HSE run on tetragonal CrHfTaO6 (P42nm) finished: calculated min. direct gap = 4.27 eV, calculated band-gap energy (incl. SOC) = 4.10 eV
rVV10 run on monoclinic PtNbSe4 (P2/m) finished: lowest q = 0 optical phonon frequency ν_opt (minus sign if imaginary) = -108.1 1/cm
r²SCAN run on monoclinic cesium plutonyl chloride (C2/m), (001) surface plane, 17.7 Å film finished: maximum local spin moment = 2.254 μ_B
r²SCAN run on orthorhombic Ca2CdP2 (Cmc21), at 600 K finished: upper cut-off frequency enclosing 50% of the integrated spectral thermal conductivity κ(ω) = 42 1/cm, upper cut-off frequency enclosing 90% of the integrated spectral thermal conductivity κ(ω) = 160 1/cm
HSE run on frolovite (calcium metaborate tetrahydrate) finished: calculated bandgap energy = 7.26 eV
HSE run on orthorhombic Pb4CGe3 (Amm2) finished: formation energy from the elements = 0.50 eV/atom
HSE run on CsPb3Br7 (C2/m) finished: calculated min. direct gap = 3.40 eV, calculated band-gap energy (incl. SOC) = 2.81 eV, calculated direct band gap with SOC = 2.85 eV
GGA-PBEsol run on orthorhombic ordered Ta0.25Nb0.75As0.25Sb0.75 (Pmm2) finished: Debye temperature ΘD from the average sound velocity = 329.6 K
SOGGA11 run on monoclinic gallium(II) bromide (C2/m), at 1.5 GPa finished: electron band mass = 0.47 m₀
r²SCAN run on ZrMn10Si2 (P21) finished: bulk resistivity times mean free path along the axis where the product is largest = 54.2 ×10⁻¹⁶ Ω m², current spin polarization = -18 %
r²SCAN+rVV10 run on amorphous Ta54Nb46 oxide (remark: a learned potential made the glass; the cells have voids; this method failed its lab check; its conductivities tend to be low) finished: Allen-Feldman thermal conductivity at room temperature = 0.640 W m-1 K-1, Dth at room temperature = 0.314 mm²/s
r²SCAN+rVV10 run on film of Cu(111) on CaZn2P2(0001) finished: minimum interfacial distance = 2.35 Å, dipole potential step across the interface = 0.72 eV
r²SCAN run on tetragonal Mg4Pd3Zn (P4/mmm) finished: C_abs/V of a small sphere in water (400–700 nm) = 21 μm²/μm³, C_abs/V of a small sphere in water (700–1350 nm) = 2.5 μm²/μm³
r²SCAN run on tetragonal BaAu3Ga (I4mm) finished: ε2^inter(3 eV) = 6.8, ε2^inter(5 eV) = 5.4
r²SCAN run on tetragonal TiCo2Pt (P4/mmm) finished: volume = 12.9 Å³/atom
GGA-PBEsol run on hexagonal TaZrB4 (P6/mmm) (remark: without LO-TO splitting) finished: highest phonon wavenumber at q = 0 (without LO–TO splitting) = 798 1/cm
r²SCAN run on Nb2CuC MAX phase (remark: metallic, and in good metals electrons carry most of the heat) finished: Pugh ratio (K/G) = 3.86, longitudinal speed of sound = 5.73 km s⁻¹, transverse sound velocity = 2.52 km s⁻¹, average sound velocity = 2.84 km s⁻¹, Debye temperature = 351 K, theoretical minimum κL = 1.0 W m-1 K-1
r²SCAN run on MoBAs (Cmmm) finished: formation energy from the elements = -0.19 eV/atom
r²SCAN run on cubic ZrCu3 (Fm-3m) finished: mean Bader atomic volume of zirconium = 13.3 Å3, mean Bader atomic volume of copper = 14.5 Å3
r²SCAN run on monoclinic FeCoSi2 (Cm) finished: bulk resistivity times mean free path along the axis where the product is largest = 40.9 ×10⁻¹⁶ Ω m²
r²SCAN run on rock-salt YBi (Fm-3m) finished: formation energy from the elements = -1.13 eV/atom; vs expt.: formation enthalpy = -44 kcal/mol (NaCl type)
r²SCAN+rVV10 run on rhombohedral CoZr16Br31 (R3m), (11-20) surface plane (remark: perhaps lowered by a distortion) finished: surface energy γ = 0.83 J m-2
r²SCAN run on trigonal RuCoPbO6 (P312), -1.5% uniaxial strain along [0001] finished: lattice parameter along the a axis = 5.053 Å, lattice constant c = 4.825 Å, volumetric mass density = 7.209 g/cc, mean nearest-neighbour (NN) spacing = 1.926 Å, distance from ruthenium to the closest atom in its first coordination shell = 1.912 Å, longest Ru bond length in the first coordination shell = 1.912 Å
HSE run on orthorhombic Y2BeO4 (Pnma) finished: HSE06 Young's modulus = 169 GPa, G = 66.5 GPa, bulk modulus (K) = 124 GPa